At the r²SCAN level, Ti6TaRh5 (space group Immm, No. 71) shows a states at Fermi level with spin-orbit coupling of 0.68 per eV per atom and a cohesive energy with spin-orbit coupling of 5.84 eV/atom. At the r²SCAN level, CrCo2Ni (space group P4/mmm, No. 123) shows a theoretical band gap of 0.00 eV. At the HSE level, ZrRuZn (space group P-62m, No. 189) (remark: doubtful: it includes the strain energy of another functional's geometry) shows an energy of formation of -0.44 eV/atom. At the HSE level, Sr2LaCoO5 (space group Pna21) shows a net moment of 0.00 μB/atom. According to r2SCAN+SOC, Sb2Se3 (space group R-3c) (remark: The undoped crystal's own electrons and holes change the coefficient by 10 μV/K or more up to 10¹⁸ per cm³ at 300 K, up to 10¹⁹ at 600 K and up to 10²⁰ at 900 K, and the second set's often at heavier doping and lower temperature too. Those values, of which some even have their sign reversed, hang on the gap, and on giving electrons and holes the same relaxation time. r2SCAN usually makes a gap too narrow. HSE06 gives these bands a gap of 0.30 eV) has a undoped conductivity over relaxation time (300 K) of 0.49 ×10¹⁸ per Ω m s, a undoped conductivity over relaxation time (600 K) of 3.1 ×10¹⁸ per Ω m s and a undoped conductivity over relaxation time (900 K) of 6.9 ×10¹⁸ per Ω m s. According to r²SCAN, Na3PbF6 (space group R3, No. 146) has a hole mass (in the ab plane) of 7.5 m_e and a hole mass (along c) of 5.8 m_e. According to r2SCAN+U, Na3Co(NO2)6 (space group R-3, No. 148) has a bulk modulus of 34 GPa. At the r2SCAN+SOC level, HoB2C2 (space group P4/mbm, No. 127) (remark: The undoped crystal's own electrons and holes change the coefficient by 10 μV/K or more up to 10²¹ per cm³ at 300 K, up to 10²¹ at 600 K and up to 10²¹ at 900 K, and the second set's often at heavier doping and lower temperature too. Those values, of which some even have their sign reversed, hang on the overlap, and on giving electrons and holes the same relaxation time. r2SCAN can close a real gap. In the DFT code and without spin-orbit coupling, HSE06 gives these bands no gap) shows a undoped conductivity over relaxation time (300 K) of 570 ×10¹⁸ per Ω m s, a undoped conductivity over relaxation time (600 K) of 570 ×10¹⁸ per Ω m s and a undoped conductivity over relaxation time (900 K) of 570 ×10¹⁸ per Ω m s. At the r2SCAN+SOC level, Fe2RhPd5 (space group Pbam, No. 55) shows a spin magnetisation of 0.99 T. According to r²SCAN, PdPt3In4 (space group R3, No. 146) has a colour CIELAB (L*) of 81, a colour CIELAB (a*) of 0.00, a colour CIELAB (b*) of 4 and a colour CIELAB (C*) of 4. According to r²SCAN, La2Pd2Ga3 (space group C2/m, No. 12) has an elastic constant (C11) of 110 GPa, an elastic constant (C12) of 76.3 GPa, an elastic constant (C13) of 58.5 GPa, an elastic constant (C22) of 146 GPa, an elastic constant (C23) of 74.0 GPa and an elastic constant (C33) of 108 GPa. At the HSE level, InGaPAs (space group P2221) shows a theoretical band gap of 1.27 eV.